DFT results

Task: estimate the MACE-MPA-0 (machine-learned potential) result for NaInS2 in R-3m.
Answer: cell volume (hexagonal axes, Z = 3) 258.1 Å³

Q: What does PET-MAD-S 1.6 (machine-learned potential) give for YZrPd2 in Amm2?
A: The cell volume (8 atoms) is 164.5 Å³.

Q: What does PBEsol give for CdZrPbO5 in P-1?
A: The cell volume is 220.9 Å³ and the number of formula units Z is 2.

Task: estimate the r2SCAN result for V4GaSi in P4/mmm.
Answer: cell volume 79.73 Å³ and number of atoms in the cell 6

Task: estimate the PBEsol result for CdN6 in C2.
Answer: cell volume V (28 atoms) 409.0 Å³

Task: estimate the PBEsol result for MnFeRu6 in Cmcm.
Answer: unit cell volume 408.0 Å³, number of formula units Z 4 and volume per atom 12.75 Å³

Q: What does r2SCAN give for Tl2PbZnF6 in R-3?
A: The cell volume (hexagonal axes) is 513.6 Å³, the number of atoms in the cell is 30 and the volume per atom is 17.12 Å³.

Q: What does CHGNet 0.3.0 (machine-learned potential) give for MgMnF4 in P4/mmm?
A: The conventional cell volume is 67.22 Å³ and the number of formula units Z is 1.

Task: estimate the r2SCAN result for Co6Ge2C in P4/mmm.
Answer: volume of the conventional unit cell 97.74 Å³ and number of atoms in the cell 9

Task: estimate the LDA result for ReSSe in P-3m1.
Answer: unit cell volume 105.7 Å³, number of atoms in the cell 6 and volume per atom 17.61 Å³

Task: estimate the PBEsol result for zinc-blende ZnSe in F-43m.
Answer: cell volume V 178.5 Å³ and number of formula units Z 4

Q: What does r²SCAN+rVV10 give for PdCr2Se4 in C2/m?
A: The unit cell volume is 270.3 Å³, the number of atoms in the cell is 14 and the volume per atom is 19.31 Å³.